Computed values

When substitutional vanadium on the Mg site in monoclinic Mg2Si2AsP3 [C2] is calculated with r²SCAN with HSE06 band edges, the zero-phonon transition energy for hole capture by the q = 0 defect is 0.98 eV, the reorganization energy for hole capture by the q = 0 defect is 0.25 eV, the mean energy of the phonons coupled to hole capture by a centre of charge 0 is 30 meV, the lower bound to the Huang-Rhys S factor for hole capture at a centre in charge state 0 is 8.3, the classical nonradiative hole-trapping barrier (defect charge 0 before capture) is 0.53 eV and the emission maximum assuming radiative hole capture by a center of charge 0 is 0.73 eV. When Eu_{Al} in wurtzite aluminum arsenide [P6_3mc] is calculated with r²SCAN with HSE06 band edges, the ZPL energy for electron capture by the 0 charge state is 1.43 eV, the relaxation energy for electron capture in charge state 0 is 0.14 eV, the mean phonon energy of the q → q − 1 electron-capture transition with q = 0 is 30 meV, the classical electron capture barrier for charge state 0 is 2.88 eV, the luminescence peak if a centre of charge 0 captures an electron radiatively is 1.29 eV and the full width at half maximum of the emission band at 300 K for electron capture at charge 0 is 0.21 eV. When Mg_{Ag} in maricite-type AgMgVO4 is calculated with r²SCAN with HSE06 band edges (remark: further charges may be stable), the zero-phonon transition energy for hole capture by the q = 0 defect is 3.00 eV. We ran r²SCAN with HSE06 band edges on Ba_{La} in tetragonal BaLa2PtO5 [P4/mbm] (remark: further charges may be stable) and found that its ZPL energy for electron capture by the 0 charge state is 3.09 eV, its relaxation energy for electron capture in charge state 0 is 0.66 eV, its mean phonon energy of the q → q − 1 electron-capture transition with q = 0 is 70 meV, its lower limit of the Huang-Rhys parameter for electron capture at q = 0 is 9.4, its classical electron capture barrier for charge state 0 is 2.26 eV and its luminescence peak if a centre of charge 0 captures an electron radiatively is 2.44 eV. We ran r²SCAN with HSE06 band edges on N_{S} in orthorhombic Li3BS3 (lithium orthothioborate) [Pnma] (8d site (0.08, 0.59, 0.24)) and found that its ZPL energy for electron capture by the 0 charge state is 2.48 eV, its relaxation energy for electron capture in charge state 0 is 1.37 eV, its mean phonon energy of the q → q − 1 electron-capture transition with q = 0 is 49 meV, its lower limit of the Huang-Rhys parameter for electron capture at q = 0 is 28.2, its classical electron capture barrier for charge state 0 is 0.22 eV and its luminescence peak if a centre of charge 0 captures an electron radiatively is 1.11 eV. When V_{B} in hexagonal BaZn(BO3)F [P-6] is calculated with r²SCAN with HSE06 band edges (remark: further charges may be stable), the zero-phonon transition energy for hole capture by the q = 0 defect is 2.76 eV, the reorganization energy for hole capture by the q = 0 defect is 2.40 eV, the mean energy of the phonons coupled to hole capture by a centre of charge 0 is 30 meV, the lower bound to the Huang-Rhys S factor for hole capture at a centre in charge state 0 is 80.5 and the classical nonradiative hole-trapping barrier (defect charge 0 before capture) is 0.01 eV. We ran r²SCAN with HSE06 band edges on V_{Ca} in monoclinic SrCa3Hf4O12 [Pm] (site 1b, x/a = 0.5, y/b = 0.5, z/c = 0.41) and found that its ZPL energy for electron capture by the -1 charge state is 4.73 eV, its relaxation energy for electron capture in charge state -1 is 1.27 eV, its mean phonon energy of the q → q − 1 electron-capture transition with q = -1 is 51 meV, its lower limit of the Huang-Rhys parameter for electron capture at q = -1 is 24.9, its classical electron capture barrier for charge state -1 is 2.36 eV and its luminescence peak if a centre of charge -1 captures an electron radiatively is 3.46 eV. When As_{S} in hexagonal gallium(II) sulfide is calculated with r²SCAN+rVV10 with HSE06 band edges, the ZPL energy for electron capture by the 0 charge state is 1.88 eV, the relaxation energy for electron capture in charge state 0 is 0.26 eV, the mean phonon energy of the q → q − 1 electron-capture transition with q = 0 is 25 meV, the lower limit of the Huang-Rhys parameter for electron capture at q = 0 is 10.3, the classical electron capture barrier for charge state 0 is 2.60 eV and the luminescence peak if a centre of charge 0 captures an electron radiatively is 1.63 eV. We ran r²SCAN with HSE06 band edges on V_{La} in perovskite lanthanum indate (remark: further charges may be stable) and found that its ZPL energy for electron capture by the -2 charge state is 2.65 eV, its relaxation energy for electron capture in charge state -2 is 0.96 eV, its mean phonon energy of the q → q − 1 electron-capture transition with q = -2 is 43 meV, its lower limit of the Huang-Rhys parameter for electron capture at q = -2 is 22.3, its classical electron capture barrier for charge state -2 is 0.75 eV and its luminescence peak if a centre of charge -2 captures an electron radiatively is 1.69 eV. We ran r²SCAN with HSE06 band edges on Ca on La's site in LaMg2NbN4 [Pmn21] (remark: further charges may be stable) and found that its ZPL energy for electron capture by the 0 charge state is 3.10 eV, its relaxation energy for electron capture in charge state 0 is 0.37 eV, its mean phonon energy of the q → q − 1 electron-capture transition with q = 0 is 61 meV, its lower limit of the Huang-Rhys parameter for electron capture at q = 0 is 6.1, its classical electron capture barrier for charge state 0 is 4.98 eV and its luminescence peak if a centre of charge 0 captures an electron radiatively is 2.73 eV. When B_{C} in β-silicon carbide is calculated with HSE06 (remark: further charges may be stable), the ZPL energy for electron capture by the 0 charge state is 1.51 eV, the relaxation energy for electron capture in charge state 0 is 0.40 eV, the mean phonon energy of the q → q − 1 electron-capture transition with q = 0 is 89 meV, the lower limit of the Huang-Rhys parameter for electron capture at q = 0 is 4.5, the classical electron capture barrier for charge state 0 is 0.77 eV and the luminescence peak if a centre of charge 0 captures an electron radiatively is 1.11 eV. We ran r²SCAN+rVV10 with HSE06 band edges on P on Si's site in AgCuCdSiTe4 [I-4] and found that its ZPL energy for electron capture by the +1 charge state is 0.58 eV, its relaxation energy for electron capture in charge state +1 is 0.14 eV, its mean phonon energy of the q → q − 1 electron-capture transition with q = +1 is 17 meV, its lower limit of the Huang-Rhys parameter for electron capture at q = +1 is 8.7, its classical electron capture barrier for charge state +1 is 0.33 eV and its luminescence peak if a centre of charge +1 captures an electron radiatively is 0.44 eV. We ran r²SCAN+rVV10 with HSE06 band edges on F on Se's site in Mg4Se3S [Pmn21] (site 4b at 0.25 0.33 0.12) and found that its zero-phonon transition energy for hole capture by the q = 0 defect is 2.99 eV, its reorganization energy for hole capture by the q = 0 defect is 0.93 eV, its mean energy of the phonons coupled to hole capture by a centre of charge 0 is 31 meV, its lower bound to the Huang-Rhys S factor for hole capture at a centre in charge state 0 is 30.3, its classical nonradiative hole-trapping barrier (defect charge 0 before capture) is 1.13 eV and its emission maximum assuming radiative hole capture by a center of charge 0 is 2.06 eV. We ran r²SCAN with HSE06 band edges on V_{O} in monoclinic SrZn2(AsO4)2 [P2_1/c] (on the 4e position, fractional coordinates 0.06, 0.63, 0.62) (remark: further charges may be stable) and found that its ZPL energy for electron capture by the +2 charge state is 2.88 eV and its classical electron capture barrier for charge state +2 is 0.05 eV. We ran r²SCAN with HSE06 band edges on V_{Li} in triclinic KLi4NbO5 [P-1] (Wyckoff 2i, at 0.16 -0.0 0.38 in direct coordinates) (remark: further charges may be stable) and found that its ZPL energy for electron capture by the 0 charge state is 4.04 eV, its relaxation energy for electron capture in charge state 0 is 1.45 eV, its mean phonon energy of the q → q − 1 electron-capture transition with q = 0 is 60 meV, its lower limit of the Huang-Rhys parameter for electron capture at q = 0 is 24.2, its classical electron capture barrier for charge state 0 is 1.16 eV and its luminescence peak if a centre of charge 0 captures an electron radiatively is 2.59 eV. When V_{S} in orthorhombic Ba5Se4S [Immm] is calculated with r²SCAN+rVV10 with HSE06 band edges (remark: further charges may be stable), the zero-phonon transition energy for hole capture by the q = +1 defect is 1.56 eV and the mean energy of the phonons coupled to hole capture by a centre of charge +1 is 15 meV. We ran r²SCAN with HSE06 band edges on C_{O} in palmierite-type strontium phosphate (Wyckoff site 6c, atomic coordinates 0, 0, 0.33) (remark: further charges may be stable) and found that its zero-phonon transition energy for hole capture by the q = -1 defect is 4.18 eV, its reorganization energy for hole capture by the q = -1 defect is 1.35 eV, its mean energy of the phonons coupled to hole capture by a centre of charge -1 is 70 meV, its lower bound to the Huang-Rhys S factor for hole capture at a centre in charge state -1 is 19.1, its classical nonradiative hole-trapping barrier (defect charge -1 before capture) is 1.49 eV and its emission maximum assuming radiative hole capture by a center of charge -1 is 2.83 eV. We ran r²SCAN with HSE06 band edges on Co_{Ta} in monoclinic Sr2InTaO6 [C2/m] and found that its ZPL energy for electron capture by the -1 charge state is 3.15 eV, its relaxation energy for electron capture in charge state -1 is 0.71 eV, its mean phonon energy of the q → q − 1 electron-capture transition with q = -1 is 72 meV, its lower limit of the Huang-Rhys parameter for electron capture at q = -1 is 9.8, its classical electron capture barrier for charge state -1 is 2.09 eV and its luminescence peak if a centre of charge -1 captures an electron radiatively is 2.44 eV. When Sn_{Zn} in stannite-type CZTSe is calculated with r²SCAN with HSE06 band edges (remark: further charges may be stable), the zero-phonon transition energy for hole capture by the q = +1 defect is 0.35 eV, the reorganization energy for hole capture by the q = +1 defect is 0.21 eV, the mean energy of the phonons coupled to hole capture by a centre of charge +1 is 19 meV, the lower bound to the Huang-Rhys S factor for hole capture at a centre in charge state +1 is 11.4 and the classical nonradiative hole-trapping barrier (defect charge +1 before capture) is 0.02 eV. When F_{i} in trigonal RhSF [P3m1] is calculated with r²SCAN+rVV10 with HSE06 band edges, the ZPL energy for electron capture by the 0 charge state is 1.24 eV and the relaxation energy for electron capture in charge state 0 is 1.27 eV. When a Mn substitutional on Y in SrYF5 [C2/c, #15] is calculated with r²SCAN with HSE06 band edges, the ZPL energy for electron capture by the 0 charge state is 5.56 eV, the relaxation energy for electron capture in charge state 0 is 2.85 eV, the mean phonon energy of the q → q − 1 electron-capture transition with q = 0 is 54 meV, the lower limit of the Huang-Rhys parameter for electron capture at q = 0 is 52.3, the classical electron capture barrier for charge state 0 is 0.65 eV and the luminescence peak if a centre of charge 0 captures an electron radiatively is 2.71 eV. When Ca_{Al} in brownmillerite-type dicalcium aluminate (Wyck. 4a, frac. coords. 0 0 0.49) is calculated with HSE06 (remark: further charges may be stable), the ZPL energy for electron capture by the 0 charge state is 4.74 eV, the relaxation energy for electron capture in charge state 0 is 1.64 eV, the mean phonon energy of the q → q − 1 electron-capture transition with q = 0 is 67 meV, the lower limit of the Huang-Rhys parameter for electron capture at q = 0 is 24.4, the classical electron capture barrier for charge state 0 is 1.46 eV and the luminescence peak if a centre of charge 0 captures an electron radiatively is 3.10 eV. We ran r²SCAN with HSE06 band edges on Mg_{Sc} in rhombohedral KScO2 [R-3m] (remark: further charges may be stable) and found that its ZPL energy for electron capture by the 0 charge state is 4.31 eV, its relaxation energy for electron capture in charge state 0 is 1.18 eV, its mean phonon energy of the q → q − 1 electron-capture transition with q = 0 is 55 meV, its lower limit of the Huang-Rhys parameter for electron capture at q = 0 is 21.5, its classical electron capture barrier for charge state 0 is 2.06 eV and its luminescence peak if a centre of charge 0 captures an electron radiatively is 3.13 eV. When Se_{Br} in tetragonal TbBi2O4Br [P4/mmm] is calculated with r²SCAN with HSE06 band edges, the ZPL energy for electron capture by the 0 charge state is 1.19 eV, the relaxation energy for electron capture in charge state 0 is 0.40 eV, the mean phonon energy of the q → q − 1 electron-capture transition with q = 0 is 36 meV, the lower limit of the Huang-Rhys parameter for electron capture at q = 0 is 11.3, the classical electron capture barrier for charge state 0 is 0.38 eV and the luminescence peak if a centre of charge 0 captures an electron radiatively is 0.79 eV. We ran r²SCAN with HSE06 band edges on Ba_{i} in orthorhombic BaNiO2 [Cmcm] (remark: further charges may be stable) and found that its zero-phonon transition energy for hole capture by the q = +1 defect is 1.52 eV and its classical nonradiative hole-trapping barrier (defect charge +1 before capture) is 0.07 eV. When H_{i} in rhombohedral barium titanate is calculated with HSE06 (remark: further charges may be stable), the zero-phonon transition energy for hole capture by the q = 0 defect is 3.44 eV, the reorganization energy for hole capture by the q = 0 defect is 0.77 eV, the mean energy of the phonons coupled to hole capture by a centre of charge 0 is 80 meV, the lower bound to the Huang-Rhys S factor for hole capture at a centre in charge state 0 is 9.6, the classical nonradiative hole-trapping barrier (defect charge 0 before capture) is 2.33 eV and the emission maximum assuming radiative hole capture by a center of charge 0 is 2.67 eV. We ran r²SCAN with HSE06 band edges on N on S's site in Li2CdSnS4 [Pmn21] (site 2a at 0 0.68 0.63) and found that its ZPL energy for electron capture by the 0 charge state is 1.66 eV, its relaxation energy for electron capture in charge state 0 is 0.72 eV, its mean phonon energy of the q → q − 1 electron-capture transition with q = 0 is 37 meV, its lower limit of the Huang-Rhys parameter for electron capture at q = 0 is 19.7, its classical electron capture barrier for charge state 0 is 0.31 eV and its luminescence peak if a centre of charge 0 captures an electron radiatively is 0.94 eV. We ran r²SCAN with HSE06 band edges on Li_{i} in orthorhombic Be2PN3 [Cmc2_1] (remark: further charges may be stable) and found that its zero-phonon transition energy for hole capture by the q = 0 defect is 5.20 eV, its reorganization energy for hole capture by the q = 0 defect is 2.15 eV, its mean energy of the phonons coupled to hole capture by a centre of charge 0 is 72 meV, its lower bound to the Huang-Rhys S factor for hole capture at a centre in charge state 0 is 29.9, its classical nonradiative hole-trapping barrier (defect charge 0 before capture) is 1.08 eV and its emission maximum assuming radiative hole capture by a center of charge 0 is 3.05 eV. When N_{S} in orthorhombic BaSnS3 [Pnma] (Wyckoff site 4c, atomic coordinates 0.47, 0.25, 0.1) is calculated with r²SCAN+rVV10 with HSE06 band edges (remark: further charges may be stable), the ZPL energy for electron capture by the 0 charge state is 0.91 eV, the mean phonon energy of the q → q − 1 electron-capture transition with q = 0 is 28 meV and the classical electron capture barrier for charge state 0 is 0.04 eV. We ran r²SCAN+rVV10 with HSE06 band edges on Cl_{i} in monoclinic Na3DyCl6 [P2_1/c] (remark: further charges may be stable) and found that its ZPL energy for electron capture by the 0 charge state is 5.10 eV, its relaxation energy for electron capture in charge state 0 is 2.14 eV, its luminescence peak if a centre of charge 0 captures an electron radiatively is 2.95 eV and its full width at half maximum of the emission band at 300 K for electron capture at charge 0 is 0.81 eV. When Mg vacancy in MgCdSe2 [R3m] is calculated with r²SCAN+rVV10 with HSE06 band edges, the ZPL energy for electron capture by the -1 charge state is 0.97 eV, the relaxation energy for electron capture in charge state -1 is 0.53 eV, the mean phonon energy of the q → q − 1 electron-capture transition with q = -1 is 24 meV, the lower limit of the Huang-Rhys parameter for electron capture at q = -1 is 22.6, the classical electron capture barrier for charge state -1 is 0.09 eV and the luminescence peak if a centre of charge -1 captures an electron radiatively is 0.44 eV. We ran r²SCAN+rVV10 with HSE06 band edges on Cr on Zn's site in CdZn3Se4 [Amm2] (site 4e at 0.5 0.25 0.25) and found that its ZPL energy for electron capture by the +1 charge state is 1.38 eV, its relaxation energy for electron capture in charge state +1 is 0.27 eV, its mean phonon energy of the q → q − 1 electron-capture transition with q = +1 is 23 meV, its lower limit of the Huang-Rhys parameter for electron capture at q = +1 is 11.9, its classical electron capture barrier for charge state +1 is 1.15 eV and its luminescence peak if a centre of charge +1 captures an electron radiatively is 1.11 eV.